DFT results

Cd on AlP(110)
functional: r²SCAN with HSE06 band edges
remark: this method failed a lab check: a barrier's change between two contacts on one III–V crystal; this method failed a lab check: a barrier's change between two nitrides or other such compounds on Si or Ge
electron Schottky barrier: 0.840 eV
hole Schottky barrier: 1.42 eV

face-centered cubic Au(110) deposited on tetragonal InGaP2(100) [zincblende (110)]
functional: r²SCAN+rVV10 with HSE06 band edges
remark: this method failed a lab check: a barrier's change between two metals on one substrate
electron Schottky barrier: 1.02 eV
hole Schottky barrier: 0.762 eV

Ti-terminated tetragonal perovskite-type PbTiO3(100)/Pt(001) interface
functional: r²SCAN+rVV10 with HSE06 band edges
electron Schottky barrier: 1.43 eV

β-Ga2O3(001)–V3B2 interface
functional: r²SCAN with HSE06 band edges
remark: this method failed its lab check
electron Schottky barrier: 0.03 eV
hole Schottky barrier: 4.16 eV

hexagonal Hf(10-10) deposited on trigonal La2O2Se(01-11)
functional: r²SCAN+rVV10 with HSE06 band edges
remark: this method failed a lab check: a barrier's change between two metals on one substrate
electron Schottky barrier: 0.37 eV
hole Schottky barrier: 2.89 eV

ZrO2(100) (polar orthorhombic hafnia type)/Ag(111) interface
functional: r²SCAN+rVV10 with HSE06 band edges
electron Schottky barrier: 1.22 eV

face-centered cubic Au(100) deposited on orthorhombic CaZrO3(010)
functional: r²SCAN+rVV10 with HSE06 band edges
remark: this method failed a lab check: a barrier's change between two metals on one substrate
electron Schottky barrier: 2.66 eV
hole Schottky barrier: 2.97 eV

monoclinic Ni5Ge3(001) deposited on cubic AlP(110)
functional: r²SCAN+rVV10 with HSE06 band edges
remark: this method failed a lab check: a barrier's change between two metals on one substrate
electron Schottky barrier: 0.82 eV
hole Schottky barrier: 1.44 eV

Ge(111)–Re interface
functional: r²SCAN with HSE06 band edges
electron Schottky barrier: 0.61 eV
hole Schottky barrier: 0.05 eV

Au(111) on LaPO4(010) (monazite structure)
functional: r²SCAN+rVV10 with HSE06 band edges
electron Schottky barrier: 4.38 eV

antifluorite Ir2P(111) deposited on hexagonal ZnO(0001)B, coincidence cell 2
functional: r²SCAN+rVV10 with HSE06 band edges
remark: this method failed a lab check: a barrier's change between two metals on one substrate
electron Schottky barrier: 0.323 eV
hole Schottky barrier: 2.20 eV

hexagonal Ta2AlC(0001) deposited on brownmillerite Ca2Al2O5(110)
functional: r²SCAN+rVV10 with HSE06 band edges
remark: this method failed a lab check: a barrier's change between two metals on one substrate
electron Schottky barrier: 3.68 eV
hole Schottky barrier: 1.61 eV

ScGa on SiGe(110)
functional: r²SCAN with HSE06 band edges
remark: this method failed its lab check
electron Schottky barrier: 0.52 eV
hole Schottky barrier: 0.51 eV

NiTe2/single-layer WSe2
functional: r²SCAN+rVV10 with HSE06 band edges
remark: this method failed a lab check: a barrier's change between two contacts, against spectra
electron Schottky barrier: 1.064 eV
hole Schottky barrier: 0.685 eV

GaAs(110)–LaPt5 interface
functional: r²SCAN with HSE06 band edges
remark: this method failed its lab check
electron Schottky barrier: 0.68 eV
hole Schottky barrier: 0.54 eV

NiTe2/single-layer SnSe2
functional: r²SCAN+rVV10 with HSE06 band edges
remark: this method failed a lab check: a barrier's change between two contacts, against spectra
electron Schottky barrier: 0.142 eV
hole Schottky barrier: 1.29 eV

bct In(101) deposited on trigonal MgBr2(0001)
functional: r²SCAN+rVV10 with HSE06 band edges
remark: this method failed a lab check: a barrier's change between two metals on one substrate
electron Schottky barrier: 1.29 eV
hole Schottky barrier: 4.17 eV

GaN–amorphous Ta0.6Si0.4O1.67N0.42 interface
functional: r²SCAN with hybrid band edges
remark: a learned potential made the glass; this method failed a lab check: barrier for electrons
electron barrier height: 1.237 eV

Ir(111) on MgWO4(010) (wolframite structure)
functional: r²SCAN+rVV10 with HSE06 band edges
electron Schottky barrier: 1.21 eV

InP(100)–Na interface
functional: r²SCAN with HSE06 band edges
remark: this method failed a lab check: a barrier's change between two contacts on one III–V crystal; this method failed a lab check: a barrier's change between two nitrides or other such compounds on Si or Ge
electron Schottky barrier: 0.18 eV
hole Schottky barrier: 1.15 eV

Bi on AlGaAs2(001)
functional: r²SCAN with HSE06 band edges
remark: this method failed a lab check: a barrier's change between two contacts on one III–V crystal; this method failed a lab check: a barrier's change between two nitrides or other such compounds on Si or Ge
electron Schottky barrier: 0.76 eV
hole Schottky barrier: 0.98 eV